Calculated properties

Task: estimate the rVV10 result for a 2D slab of rhombohedral Ta2CSb2 (space group #166) (2 layers) (remark: doubtful).
Answer: cleaving energy 0.43 J/m2

Task: estimate the rVV10 result for a 2D slab of monoclinic diindium pentatelluride (In2Te5) (space group #12) (4 layers).
Answer: cleaving energy 0.42 J/m2

Task: estimate the SevenNet-0+D3(BJ) (machine-learned potential) result for a sheet of SnGeS2Se2 (space group Cm) (4 layers).
Answer: cleaving energy 0.30 J/m2

Task: estimate the LDA result for a 2D slab of hexagonal ZIS (ZnIn2S4) (space group #186) (1 layer).
Answer: cleaving energy 0.45 J/m2

Task: estimate the rVV10 result for a 2D slab of monoclinic ordered Hf0.25Zr0.75S2 (space group #10) (2 layers).
Answer: cleaving energy 0.41 J/m2

Q: What does r2SCAN+D3(BJ) give for a sheet of SnAu2F8 (space group P-1) (2 layers)?
A: The cleaving energy is 0.33 J/m2.

Task: estimate the PBEsol+D3(BJ) result for a 2D slab of trigonal ordered GaTe0.5Se0.5 (space group #156) (3 layers).
Answer: cleaving energy 0.52 J/m2

Task: estimate the PET-MAD-S 1.6+D3(BJ) (machine-learned potential) result for a 2D slab of monoclinic HfZrSSe3 (space group #8) (2 layers).
Answer: cleaving energy 0.34 J/m2

Task: estimate the r2SCAN+D3(BJ) result for a 2D slab of orthorhombic ordered In0.5Ga0.5Se (space group #44) (1 layer).
Answer: cleaving energy 0.27 J/m2

Q: What does LDA give for a 2D slab of monoclinic ordered GeSe0.75Te0.25 (space group #11) (1 layer) (remark: doubtful: it relaxed to a cell whose proportions differ from the given one's by over 8%)?
A: The cleaving energy is 0.40 J/m2.

Task: estimate the r2SCAN+D3(BJ) result for a 2D slab of monoclinic PtSn2Nb2S10 (space group #8) (1 layer).
Answer: cleaving energy 0.33 J/m2

Task: estimate the r2SCAN+D3(BJ) result for a 2D slab of orthorhombic scandium oxybromide (ScOBr) (space group #59) (3 layers).
Answer: cleaving energy 0.24 J/m2

Q: What does rVV10 give for a 2D slab of orthorhombic Cr2Te2BrI (space group #25) (1 layer)?
A: The cleaving energy is 0.36 J/m2.

Q: What does rev-vdW-DF2 give for a 2D slab of trigonal Li2PdI6 (space group #162) (2 layers)?
A: The cleaving energy is 0.20 J/m2.

Q: What does rVV10 give for a 2D slab of hexagonal germanium monosulfide (GeS) (space group #186) (1 layer)?
A: The cleaving energy is 0.44 J/m2.

Q: What does rVV10 give for a 2D slab of rhombohedral CaMgSbI (space group #166) (2 layers)?
A: The cleaving energy is 0.24 J/m2.

Q: What does HSE06+D3 give for a 2D slab of rhombohedral Sb2STe2 (space group #166) (2 layers)?
A: The cleaving energy is 0.25 J/m2.

Q: What does SevenNet-l3i5+D3(BJ) (machine-learned potential) give for a sheet of CdCl2 (space group R-3m) (5 layers)?
A: The cleaving energy is 0.20 J/m2.

Q: What does r2SCAN+D3(BJ) give for a 2D slab of hexagonal FGT (Fe3GeTe2) (space group #194) (2 layers)?
A: The cleaving energy is 0.46 J/m2.

Q: What does r2SCAN+D3(BJ)-ATM give for a 2D slab of monoclinic HfZrS2Se2 (space group #11) (2 layers)?
A: The cleaving energy is 0.27 J/m2.

Task: estimate the r2SCAN+rVV10 result for a sheet of TlAu3O6 (space group C2/m) (2 layers).
Answer: cleaving energy 0.58 J/m2

Task: estimate the r2SCAN+D3(BJ) result for a sheet of SnGeSe4 (space group C2/c) (2 layers).
Answer: cleaving energy 0.34 J/m2

Task: estimate the HSE06+D3 result for a 2D slab of monoclinic ordered ZrSe1.5Te0.5 (space group #8) (2 layers).
Answer: cleaving energy 0.25 J/m2

Q: What does r2SCAN+D3(BJ) give for a 2D slab of monoclinic LiTlCl4 (space group #12) (2 layers)?
A: The cleaving energy is 0.20 J/m2.